Calculated properties

Compound & Symmetry & Functional & Cell volume V [Å³] & Number of formula units Z \\
\hline
TaMoAuAl5 & Pmm2 & r²SCAN & 124.2 & 1 \\